First-principles data

## monoclinic HfO2 (P21/c), Al on Hf's site next to Al on Hf's site
HSE results
remark: shallow levels aren't counted
minimum stable charge: -2 e

## beta-Ga$_2$O$_3$ (C2/m), Be$_{Ga}$–Mg$_{Ga}$ pair
HSE results
remark: shallow levels aren't counted
minimum stable charge: -2 e

## anatase TiO$_2$, Y$_{Ti}$–V$_{O}$ pair
HSE results
remark: Y_Ti–v_O(+1) is lower with its parts further apart; shallow levels aren't counted
minimum stable charge: 1 e

## alpha-quartz SiO$_2$ (P3$_2$21), As$_{Si}$–F$_{i}$ pair
HSE results
remark: the host may rearrange around As_Si–F_i(-2); shallow levels aren't counted
minimum stable charge: -2 e

## 4H-SiC (P6$_3$mc), V$_{Si}$–O$_{i}$ pair
HSE results
remark: v_Si–O_i(-2) can rearrange into a lower defect; v_Si–O_i can rearrange into a lower defect; shallow levels aren't counted
minimum stable charge: -2 e

## α-quartz GeO$_2$ (P3$_1$21), Mg$_{Ge}$ defect
HSE results
remark: shallow levels aren't counted
minimum stable charge: -2 e

## HfSiO$_4$ (I4$_1$/amd), Si$_{Hf}$–Si$_{Hf}$ pair
HSE results
remark: some electrons of Si_Hf–Si_Hf(-4) may be the host's own; Si_Hf–Si_Hf(-4) may not be converged; shallow levels aren't counted
minimum stable charge: -4 e

## zinc blende SiGe, B$_{Si}$–V$_{Ge}$ pair, ordered alloy phase
HSE results
remark: B_Si–v_Ge(-2) can rearrange into a lower defect; shallow levels aren't counted
minimum stable charge: -2 e

## monoclinic ZrO$_2$, Mg$_{Zr}$–H$_{i}$ pair
HSE results
remark: shallow levels aren't counted
minimum stable charge: -3 e